When CsMnCl3·2H2O (space group #54) is calculated with r²SCAN+U, the highest phonon frequency ω_max is 3563 cm-1, the zone-center wavenumber ν_LO of the highest longitudinal mode is 3563 cm-1, the mean vibrational frequency is 728 cm-1, the Θ_D from the first moment of the phonon DOS is 1396 K, the largest phonon band gap is 1813 cm-1 and the zero-point vibrational energy is 135.3 meV/atom. When FeUO4 (space group Pca21) is calculated with r²SCAN+U, the highest phonon frequency ω_max is 739 cm-1, the zone-center wavenumber ν_LO of the highest longitudinal mode is 739 cm-1, the mean vibrational frequency is 306 cm-1, the Θ_D from the first moment of the phonon DOS is 588 K, the largest phonon band gap is 11 cm-1 and the zero-point vibrational energy is 57.0 meV/atom. When Na2BaMg(PO4)2 (space group #147) is calculated with r2SCAN meta-GGA, the highest phonon frequency ω_max is 1147 cm-1, the zone-center wavenumber ν_LO of the highest longitudinal mode is 1147 cm-1, the mean vibrational frequency is 428 cm-1, the Θ_D from the first moment of the phonon DOS is 820 K, the largest phonon band gap is 362 cm-1 and the zero-point vibrational energy is 79.5 meV/atom. We ran r2SCAN meta-GGA on La2AlN3 (space group C2/c) and found that its highest phonon frequency ω_max is 888 cm-1, its zone-center wavenumber ν_LO of the highest longitudinal mode is 888 cm-1, its mean vibrational frequency is 326 cm-1, its Θ_D from the first moment of the phonon DOS is 626 K, its largest phonon band gap is 117 cm-1 and its zero-point vibrational energy is 60.7 meV/atom.